DFT results

## glassy Sn$_{0.72}$Al$_{0.28}$O$_{1.86}$
r²SCAN+rVV10 results
remark: a learned potential made the glass
Cahill-Pohl minimum thermal conductivity at 300 K: 1.1 W/(m K)
Cahill-Pohl minimum thermal conductivity at high temperature: 1.2 W/(m K)
longitudinal speed of sound: 5.67 km/s
transverse speed of sound: 2.97 km/s

## KScNpCl6 (space group C2/c)
r²SCAN+U results
volume: 31.3 Å³/atom

## ordered Mg$_{1.5}$Zn$_{4.5}$Cu (space group Immm, no. 71)
r2SCAN results
states at the Fermi level: 0.25 per eV per atom

## titanium aluminum nitride (Ti$_6$Al$_2$N) (space group Fm$\bar{3}$m, no. 225)
r²SCAN+D3(BJ)-ATM results
density of states within about 0.4 eV of the Fermi level: 1.004 states/eV per atom

## ordered Na$_{0.5}$Li$_{0.5}$LaTi$_2$O$_6$ (space group P1, no. 1)
r2SCAN results
calculated least direct gap: 2.69 eV

## zinc-blende SiGe (space group F-43m), P on Si's site next to a vacancy of Ge, an ordered alloy
r2SCAN results
remark: P_Si–v_Ge(0) can rearrange into a lower defect; P_Si–v_Ge(-1) can rearrange into a lower defect
transition level above valence band (0/-1): 0.23 eV

## AgSnO(PO4) (space group C2/c), F on O's site, site 4e at 0 0.08 0.25
r²SCAN with HSE06 band edges results
unpaired electrons (charge +1): 0.00
unpaired electrons (charge 0): 1
unpaired electrons (charge -1): 0.00

## Ni5O6 (space group C2/m), double counting: following, bands: pbesol, kelvin: 600
PBEsol+DMFT at 600 K with no U on the anions results
magnetic ions' share of the states at the poorer edge of the gap by DMFT, taken as 0 if there is no gap or a wide band sets it: 0.00 %

## SrLa2YSe4 (space group P2/m)
r²SCAN+rVV10 results
interband ε2 (0.5 eV): 26
interband ε2 (0.75 eV): 5.9
interband ε2 (1 eV): 2.3
interband ε2 (1.25 eV): 1.7
interband ε2 (1.5 eV): 1.8
interband ε2 (2 eV): 2.8

## hexagonal Ni$_{17}$Y$_2$
r2SCAN results
magnetisation: 0.45 T
spin polarisation at Fermi level: -67 %
expt.: saturation moment per atom 0.242 μB (magnetic measurement)

## gallium vanadium oxide (GaV$_2$O$_5$) (space group C2/c, no. 15), at 300 K
r²SCAN+U results
median free path (heat carriers): 5.1 nm
median speed (heat carriers): 3.2 km/s
median lifetime (heat carriers): 1.8 ps

## lead lutetium telluride (PbLu$_2$Te$_4$) (space group P2/m, no. 10)
r²SCAN shifted to the HSE06 gap with spin–orbit coupling results
calculated onset above band gap: 0.37 eV
onset of direct absorption at 10 per μm: 2.13 eV
direct absorption at 589 nm: 9.3 per μm
efficiency of an ideal solar cell 0.5 μm thick by direct absorption: 23.0 %